Computed values

Crystal & Symmetry & Functional & Lowest Γ-point phonon frequency excluding acoustic modes (imaginary reported as negative) [cm-1] \\
\hline
C2BrNO & P-1 & HSE06+D3 & 32.25 \\